formula & space group & theory & V/N [Å3/atom] \\
\hline
OsNa$_{2}$SbO$_{6}$ & P-1, triclinic & r2SCAN & 11.3 \\